Computed values

formula, symmetry, method, remark, result
Cs1 La1 S1 Te1, "R3m, no. 160", r²SCAN, -, unit cell volume (hexagonal axes) 455.4 Å³; number of formula units Z 3; volume per atom 37.95 Å³
Hg2(OH)F3·H2O, "Pm, no. 6", r2SCAN+D4, -, unit cell volume (10 atoms) 121.9 Å³
AlB2N2P, Cm, r2SCAN+D3(BJ), -, unit cell volume 269.7 Å³; number of formula units Z 4
C2 Ca1 Na2 O6, "R-3, no. 148", r²SCAN, -, unit cell volume (hexagonal axes) 393.7 Å³; number of formula units Z 3
As2 S1 Se2, "P2_1, no. 4", HSE06+D3, -, unit cell volume 258.1 Å³; number of atoms in the cell 10
CaB3O3(OH)5·4H2O, "P2_1/c, no. 14", PBE+D3, -, unit cell volume (116 atoms) 955.8 Å³; volume per atom 8.240 Å³
Mn1 Te2 Zn1, "R3m, no. 160", PET-OMat-S (machine-learned potential), not the ground state, unit cell volume (hexagonal axes) 370.3 Å³; number of atoms in the cell 12
Ga1 K1 Se4 Zr1, "C2/m, no. 12", HSE06, -, unit cell volume 845.9 Å³; number of atoms in the cell 28
Fe8 Mn3 Si5, "Pm-3m, no. 221", r²SCAN, -, unit cell volume 169.9 Å³; number of formula units Z 1
O9 Sr5 Ti2, "I4/mmm, no. 139", r²SCAN, -, unit cell volume (Z = 2) 453.1 Å³
C6 Na1, "P6/mmm, no. 191", r2SCAN+rVV10, -, unit cell volume (7 atoms) 71.75 Å³; volume per atom 10.25 Å³
Al1 F1 O4 Sr3, "I4/mcm, no. 140", SevenNet-0+D3(BJ) (machine-learned potential), -, unit cell volume (Z = 4) 512.0 Å³; volume per atom 14.22 Å³
Cd4 S1 Se3, "P-43m, no. 215", Stillinger-Weber (force field), -, unit cell volume 215.6 Å³; number of formula units Z 1
SnSSe, P-3m1, PBE+D3(BJ), -, unit cell volume 143.4 Å³; number of formula units Z 2
As5 Ta3, "Pmmm, no. 47", r²SCAN, -, unit cell volume (Z = 1) 136.4 Å³
Li8SrCdB4O12, P2/m, PBE, -, unit cell volume (Z = 1) 274.4 Å³; volume per atom 10.55 Å³
LiOH (anhydrous lithium hydroxide), "P4/nmm, no. 129", PET-OMat-S+D3(BJ) (machine-learned potential), -, unit cell volume (6 atoms) 50.35 Å³
Cu2PbO2, C2/c, r²SCAN, -, unit cell volume (Z = 4) 301.4 Å³
Mg3 N3 Ta1, "Cmcm, no. 63", r²SCAN, -, unit cell volume 366.6 Å³; number of formula units Z 4; volume per atom 13.09 Å³
rock-salt scandium(III) nitride, -, PBE, -, unit cell volume (8 atoms) 91.84 Å³; volume per atom 11.48 Å³
B2 MoW, Pm-3m, EAM (force field), -, unit cell volume (2 atoms) 31.80 Å³
Ag3 Ir2, "R-3m, no. 166", HSE06, -, unit cell volume (hexagonal axes) 235.6 Å³; number of atoms in the cell 15
Al2 Cd1 Ir21, "Immm, no. 71", PET-MAD-S 1.6 (machine-learned potential), -, unit cell volume (48 atoms) 686.3 Å³
Al4 As1 Sb3, "Amm2, no. 38", PBEsol, -, unit cell volume 440.3 Å³; number of formula units Z 2; volume per atom 27.52 Å³